First-principles data

When Hg1 Mg1 Se2 (R3m) is calculated with r²SCAN+rVV10, the axial strain ε_a (%) at a volume strain of 1% is 0.32 and the percent change in lattice parameter c per 1% change in volume is 0.37.